Computed values

Q: What does r2SCAN with HSE06 band edges give for Ge on Li's site in LiGeBO4 in I-4 (remark: further charges may be stable)?
A: The zero phonon line (electron capture at charge +3) is 4.52 eV, the relaxation energy (electron capture at charge +3) is 1.37 eV, the mean phonon energy (electron capture at charge +3) is 73 meV, the lower bound on the Huang Rhys factor (electron capture at charge +3) is 18.6, the classical barrier to nonradiative capture (electron capture at charge +3) is 1.81 eV and the emission peak if radiative (electron capture at charge +3) is 3.15 eV.

Task: estimate the r2SCAN with HSE06 band edges result for an In vacancy defect in AgZn2InS4 in No. 121 (remark: further charges may be stable).
Answer: zero phonon line (electron capture at charge 0) 1.18 eV

Task: estimate the r2SCAN with HSE06 band edges result for an O self-interstitial in DyMoO4Cl in No. 12.
Answer: zero phonon line (electron capture at charge -1) 2.37 eV, relaxation energy (electron capture at charge -1) 1.73 eV, mean phonon energy (electron capture at charge -1) 56 meV, lower bound on the Huang Rhys factor (electron capture at charge -1) 30.7 and classical barrier to nonradiative capture (electron capture at charge -1) 0.06 eV

Q: What does r2SCAN with HSE06 band edges give for Ti incorporated on the Al sublattice in 2H delafossite silver aluminate (remark: further charges may be stable)?
A: The zero phonon line (hole capture at charge 0) is 2.23 eV, the relaxation energy (hole capture at charge 0) is 0.37 eV, the mean phonon energy (hole capture at charge 0) is 77 meV, the lower bound on the Huang Rhys factor (hole capture at charge 0) is 4.8, the classical barrier to nonradiative capture (hole capture at charge 0) is 2.36 eV and the emission peak if radiative (hole capture at charge 0) is 1.87 eV.